Computed values

[r2SCAN] orthorhombic Co-Ni compound Co3Ni5 [Cmmm]: log moment slope with log volume = 0.45, hydrostatic bulk modulus = 219 GPa
[r2SCAN+rVV10] rhombohedral magnesium manganese indium selenide MgMnIn4Se8 [R3m]: log moment slope with log volume = 0.08, hydrostatic bulk modulus = 62.1 GPa
[r2SCAN] cubic chromium arsenide Cr3As [Pm-3n]: log moment slope with log volume = 3.04, hydrostatic bulk modulus = 47.0 GPa
[r2SCAN] orthorhombic Cr-Rh-Ir compound Cr2RhIr5 [Amm2]: log moment slope with log volume = 4.86, hydrostatic bulk modulus = 272 GPa
[r2SCAN] Mn5Si2 [P41212]: log moment slope with log volume = 1.55, hydrostatic bulk modulus = 91.6 GPa
[r2SCAN] monoclinic Y-Ni compound Y2Ni [C2/m]: log moment slope with log volume = -2.43, hydrostatic bulk modulus = 51.7 GPa
[r2SCAN] cubic silver zinc chromium selenide AgZnCr4Se8 [F-43m]: log moment slope with log volume = 0.55, hydrostatic bulk modulus = 74.7 GPa
[r2SCAN] tetragonal V-Pt-In compound VPt6In [P4/mmm]: log moment slope with log volume = 1.73, hydrostatic bulk modulus = 233 GPa
[r2SCAN] tetragonal rhodium vanadium germanide Rh2VGe [I4/mmm]: log moment slope with log volume = 1.15, hydrostatic bulk modulus = 224 GPa
[r2SCAN] cubic zirconium cobalt germanide Zr6Co16Ge7 [Fm-3m]: log moment slope with log volume = 2.06, hydrostatic bulk modulus = 174 GPa
[r2SCAN] cubic Sr-La compound Sr7La [Fm-3m]: log moment slope with log volume = 0.61, hydrostatic bulk modulus = 13.6 GPa
[r2SCAN] MoNi8 [I4/mmm]: log moment slope with log volume = 3.46, hydrostatic bulk modulus = 234 GPa